r²SCAN predicts that RbAgF3 in I4/mcm has a plasma frequency of 2.53 eV, a rms Fermi velocity of 4.24 ×10⁵ m/s, a resistivity times mean free path of 34.4 ×10⁻¹⁶ Ω m², a lowest plasma frequency of 2.27 eV, a highest plasma frequency of 2.97 eV and a resistivity times mean free path along best axis of 24.2 ×10⁻¹⁶ Ω m².
r²SCAN predicts that orthorhombic Al3Fe2Sr in Cmcm has a plasma frequency of 1.48 eV, a rms Fermi velocity of 1.59 ×10⁵ m/s, a resistivity times mean free path of 40.6 ×10⁻¹⁶ Ω m², a lowest plasma frequency of 0.97 eV, a highest plasma frequency of 1.88 eV and a resistivity times mean free path along best axis of 25.2 ×10⁻¹⁶ Ω m².
r²SCAN predicts that Sr6Au5As in Immm has a plasma frequency of 3.13 eV, a rms Fermi velocity of 4.63 ×10⁵ m/s, a resistivity times mean free path of 25.1 ×10⁻¹⁶ Ω m², a lowest plasma frequency of 2.48 eV, a highest plasma frequency of 3.68 eV and a resistivity times mean free path along best axis of 19.5 ×10⁻¹⁶ Ω m².
r²SCAN gives tetragonal ZrHfMg2 in P4mm a plasma frequency of 4.03 eV, a rms Fermi velocity of 5.31 ×10⁵ m/s, a resistivity times mean free path of 18.6 ×10⁻¹⁶ Ω m², a lowest plasma frequency of 3.03 eV, a highest plasma frequency of 4.44 eV and a resistivity times mean free path along best axis of 15.1 ×10⁻¹⁶ Ω m².
r²SCAN predicts that Sr2Pt2In in Immm has a plasma frequency of 3.92 eV, a rms Fermi velocity of 5.30 ×10⁵ m/s, a resistivity times mean free path of 19.1 ×10⁻¹⁶ Ω m², a lowest plasma frequency of 2.57 eV, a highest plasma frequency of 5.36 eV and a resistivity times mean free path along best axis of 12.1 ×10⁻¹⁶ Ω m².
r²SCAN+U predicts that Sr3Fe2RhO9 in P4/mmm has a plasma frequency of 3.19 eV, a rms Fermi velocity of 4.93 ×10⁵ m/s, a resistivity times mean free path of 25.2 ×10⁻¹⁶ Ω m², a lowest plasma frequency of 1.64 eV, a highest plasma frequency of 3.73 eV and a resistivity times mean free path along best axis of 18.4 ×10⁻¹⁶ Ω m².
r²SCAN gives Zr8NS2 in C2/m a plasma frequency of 2.83 eV, a rms Fermi velocity of 2.55 ×10⁵ m/s, a resistivity times mean free path of 16.9 ×10⁻¹⁶ Ω m², a lowest plasma frequency of 2.42 eV, a highest plasma frequency of 3.06 eV and a resistivity times mean free path along best axis of 14.5 ×10⁻¹⁶ Ω m².
r²SCAN predicts that tetragonal ZnCoGe in P4/nmm has a plasma frequency of 4.85 eV, a rms Fermi velocity of 5.38 ×10⁵ m/s, a resistivity times mean free path of 11.8 ×10⁻¹⁶ Ω m², a lowest plasma frequency of 4.81 eV, a highest plasma frequency of 4.87 eV and a resistivity times mean free path along best axis of 11.3 ×10⁻¹⁶ Ω m².